Within r²SCAN+rVV10, Ba3As2P [P-62m] is found to have a cell volume V (Z = 2) of 416.9 Å³ and a volume per atom of 34.74 Å³. Within r2SCAN meta-GGA, FeSi₂ (iron disilicide) [Cmce] is found to have a unit-cell volume of 586.6 Å³ and a number of formula units Z of 16. Within DFT (PBEsol), Au₈Ni [I4/mmm] is found to have a cell volume of 293.3 Å³ and a number of atoms in the cell of 18. V3SeS3 [Cm] was studied in DFT (PBEsol), where its unit-cell volume (14 atoms) equals 214.6 Å³. Within DFT (PBEsol), Ge₇Li₄O₁₆ [R3̄m] is found to have a unit cell volume (hexagonal axes, 81 atoms) of 818.9 Å³. Within r2SCAN meta-GGA, WNi [Pmma] is found to have a unit cell volume of 52.38 Å³ and a number of formula units Z of 2. HfZrMoZn [P4mm] was studied in DFT (PBEsol), where its unit cell volume equals 71.49 Å³, its number of formula units Z equals 1 and its volume per atom equals 17.87 Å³. Within r2SCAN meta-GGA, LaSScSi [Cmcm] is found to have a cell volume V (16 atoms) of 350.7 Å³. CrIr5RhPd [P4/mmm] was studied in r2SCAN meta-GGA, where its conventional cell volume equals 112.6 Å³ and its number of atoms in the cell equals 8. B1 strontium monoxide was studied in DFT (PBEsol), where its volume of the unit cell equals 134.4 Å³, its number of formula units Z equals 4 and its volume per atom equals 16.80 Å³. FeSbTe [Pnma] was studied in HSE06 hybrid DFT (remark: not the ground state; doubtful: it relaxed to a cell whose proportions differ from the given one's by over 8%), where its conventional cell volume equals 362.4 Å³ and its number of atoms in the cell equals 12. Ba3CePu2O9 [P-3m1] was studied in r2SCAN meta-GGA, where its volume of the unit cell (15 atoms) equals 257.2 Å³.